Calculated properties

Calculations on the (1 0 1) Ag2CdSnSe2S2 surface (Fmm2, no. 42) (outermost layer Se2S, subsurface 2 Ag, from the bulk band edges) with HSE yield a surface IP of 6.16 eV. With r²SCAN+SOC, we obtain for holes in CuAlTe2 (I-42d) a (PF/τ)_max (300 K) of 6.0 ×10¹⁰ W/(m K² s), a (PF/τ)_max (600 K) of 21 ×10¹⁰ W/(m K² s) and a (PF/τ)_max (900 K) of 42 ×10¹⁰ W/(m K² s).